Computed values

r2SCAN+rVV10 run on Sc3SbTe2 [R-3m, No. 166] finished: ρ = 5.60 g/cm3, energy above the lowest-energy combination of other phases = -1 meV per atom, cohesive energy Ec = 4.72 eV/atom, D(EF) = 0.50 per eV per atom
r2SCAN shifted to the HSE06 gap run on BaAuO2 [C2/m, No. 12] finished: refractive index in the long-wavelength limit = 2.25, ε_inf = 5.05, n at 589 nm = 2.36, Δn (long-wavelength limit) = 0.324, 589 nm birefringence = 0.410, Abbe number Vd = 14
HSE06 with spin–orbit coupling run on Ba3Ga2Sb4 [C2/m, No. 12], free holes finished: thermopower S with 1e+21 carriers/cm³ at room temperature = 31 uV/K
r²SCAN run on Sc2PtGa [P2_1/m, No. 11] finished: Fermi-level density of states g(EF) in the presence of SOC = 0.43 per eV per atom
r²SCAN run on Pd4Au3Zn [I4/mmm] finished: magnetic moment = 0.00 μ_B/atom
r2SCAN+rVV10 run on a-Si0.5La0.39Zr0.11Ox (remark: a learned potential made the glass) finished: optical dielectric constant = 3.27, static dielectric constant (electronic + ionic) = 13.7
HSE06 run on Pd(O2)F2 [P-1, No. 2] finished: calculated band gap = 2.16 eV
r2SCAN+U run on Li4MnPtO6 [C2] finished: hole mass 2° off the c-axis = 2.9 m_0, hole effective mass along [010] = 3.2 m_0, effective mass of holes at 2° to the bc-plane normal = 4.2 m_0
r2SCAN with HSE06 band edges run on Heusler Ru2TiSn [Fm-3m, No. 225], B atom occupying a Sn lattice site finished: E(0/-) - E_VBM = 0.00 eV, E_CBM - E(0/-) = 0.67 eV
r2SCAN+U run on Mn3OF5 [Cmmm, No. 65] finished: volume = 12.4 Å³ per atom
r2SCAN+rVV10 run on Na4La3AcSe8 [R-3m, No. 166] finished: E_hull = 3 meV per atom, cohesive energy Ec = 4.67 eV/atom, ρ = 4.97 g/cm3, DFT+SOC formation energy = -2.007 eV/atom
r2SCAN with HSE06 band edges run on AlV3O9 [C2/c], Cl on O's site, site 8f at 0.17 0.04 0.85 (remark: further charges may be stable) finished: E(+/0) - E_VBM = 2.64 eV, E_CBM - E(+/0) = 1.25 eV